First-principles data

Task: estimate the a learned potential, quasi-harmonic to first order, at constant pressure, without any electrons' part, on a structure that the potential relaxed and DFT didn't result for PON (space group I41/a).
Answer: Cp at 300 K (MLIP) 40.8 J/(mol K)